Calculated properties

When HfTaInAl (No. 99) is calculated with DFT-PBEsol, the density of states within about 0.2 eV of the Fermi level is 0.494 states/eV per atom, the shear modulus (Hill average) is 65.12 GPa, the Young's modulus (Hill average) is 167.8 GPa, the elastic constant C11 is 253.5 GPa, the elastic constant C12 is 64.75 GPa and the elastic constant C13 is 87.36 GPa.
When Li2InBi (No. 225) is calculated with r²SCAN+rVV10, the formation energy is -0.39 eV/atom.
When Sn3O4 (No. 55) is calculated with r²SCAN + spin-orbit coupling (remark: The undoped crystal's own electrons and holes change the coefficient by 10 μV/K or more up to 10¹⁸ per cm³ at 900 K, and the second set's often at heavier doping and lower temperature too. Those values hang on the gap, and on giving electrons and holes the same relaxation time. r2SCAN usually makes a gap too narrow. HSE06 gives these bands a gap of 1.77 eV), the undoped Seebeck coefficient (b, 900 K) is -183 μV/K, the undoped Seebeck coefficient (c, 600 K) is -480 μV/K and the undoped Seebeck coefficient (c, 900 K) is -389 μV/K.
When NaAuF4 (No. 140) is calculated with DFT (r2SCAN), the gap slope with pressure is -26.2 meV/GPa, the theoretical gap slope with log volume is 1.03 eV, the theoretical least direct gap slope with log volume is 1.03 eV and the hydrostatic bulk modulus is 39.3 GPa.
When NbSbO4 (Pna21) is calculated with DFT (r2SCAN), the largest shear thickness coupling k2 is 31.6 %, the largest clamped film e31f is 7.48 C/m² and the largest harvesting figure is 48.7 GPa.
When LaIr2Al2 (No. 129) is calculated with DFT (r2SCAN), the field gradient's asymmetry (La) is 0.00.
When Ni2IrGa (P4/mmm) is calculated with r²SCAN + spin-orbit coupling, the orbital moments (spins along c, Ir) is 0.050 μB.
We ran DFT (r2SCAN) on Cu2ZrGa (No. 225) and found that its net magnetic moment is 0.00 μB/atom.
We ran DFT (r2SCAN) on Ca3Pd9B2As (No. 164) and found that its field gradient Vzz (B) is -0.05 ×10²¹ V/m², its field gradient's asymmetry (B) is 0.00, its quadrupole coupling size (B) is 0.046 MHz, its highest NQR line (B) is 0.023 MHz, its field gradient Vzz (As) is -4.28 ×10²¹ V/m² and its field gradient's asymmetry (As) is 0.00.
When CaRuFeP2 (No. 119) is calculated with DFT-PBEsol, the volume is 14.8 Å³/atom.
We ran DFT (r2SCAN) on Mg2WB6 (No. 191) and found that its plasma frequency is 4.58 eV, its rms Fermi velocity is 6.63 ×10⁵ m/s, its resistivity times mean free path is 16.3 ×10⁻¹⁶ Ω m², its lowest plasma frequency is 2.90 eV, its highest plasma frequency is 6.78 eV and its resistivity times mean free path along best axis is 7.56 ×10⁻¹⁶ Ω m².
When the monolayer PtSe2/CuZn (110) interface is calculated with r²SCAN+rVV10, the unrelaxed work of separation is 0.873 J/m², the spacing is 2.41 Å, the work function of the contact is 4.80 eV and the change of vacuum level on adding the sheet is 0.0654 eV.
We ran HSE06 + spin-orbit coupling on holes in Ba2GeSe2S2 (No. 11) and found that its Seebeck coefficient at 900 K (doping 1e+18 per cm³) is 654 μV/K, its Seebeck coefficient at 900 K (doping 1e+19 per cm³) is 456 μV/K, its Seebeck coefficient at 900 K (doping 1e+20 per cm³) is 263 μV/K and its Seebeck coefficient at 900 K (doping 1e+21 per cm³) is 95 μV/K.
We ran DFT (r2SCAN) on Ca3Cu2Ge4 (No. 12) and found that its mean interband ε2 from 800 to 2500 nm is 18.
When NaMgSb (P4/nmm) is calculated with HSE06 + spin-orbit coupling, the undoped Seebeck coefficient (a, 900 K) is -72 μV/K and the undoped Seebeck coefficient (c, 900 K) is -608 μV/K.
We ran PBE0 on the C_B–O_N pair in BN (No. 216) (remark: C_B–O_N(-3) has rearranged away from the named sites; some electrons of C_B–O_N(-3) may be the host's own) and found that its transition level above valence band (-1/-3) is 6.14 eV.
When Rb2LiFeMo3O12 (No. 62) is calculated with r²SCAN+U, the net magnetic moment is 0.00 μB/atom.
When Se_Cd in ordered Mg0.5Cd0.5Se (No. 160) is calculated with r²SCAN+rVV10 with HSE06 band edges (remark: further charges may be stable), the emission width at 300 K (hole capture at charge -2) is 0.37 eV.
We ran r²SCAN+rVV10 on Sb3Te7 (P-3m1) and found that its density is 6.37 g/cm³, its energy above competing phases is 14 meV/atom and its cohesive energy is 2.67 eV/atom.
We ran DFT (r2SCAN) on KBe2(BO3)F2 (No. 155) and found that its rms displacement along one axis at 298 K (K) is 0.144 Å, its rms displacement along one axis at 298 K (Be) is 0.097 Å, its rms displacement along one axis at 298 K (B) is 0.092 Å, its rms displacement along one axis at 298 K (O) is 0.110 Å and its rms displacement along one axis at 298 K (F) is 0.142 Å.
When ordered VW0.25Mo0.75 (No. 47) is calculated with DFT (r2SCAN), the mean Bader basin volume (V) is 10.6 Å³, the mean Bader basin volume (W) is 19.1 Å³ and the mean Bader basin volume (Mo) is 17.7 Å³.
We ran DFT (r2SCAN) on In4PNSb2 (No. 38) and found that its volume is 27.0 Å³/atom.
When YRuSi (No. 62) is calculated with DFT (r2SCAN), the vibrational free energy (50 K) is 36 meV/atom, the vibrational free energy (100 K) is 33 meV/atom, the vibrational free energy (200 K) is 18 meV/atom, the vibrational free energy (298 K) is -9 meV/atom, the vibrational free energy (600 K) is -131 meV/atom and the vibrational free energy (1000 K) is -352 meV/atom.
We ran MACE-MPA-0 (machine-learned potential) on InGa2NAs2 (No. 44) and found that its lowest optical phonon at the zone centre (negative if imaginary) is 54.47 cm⁻¹.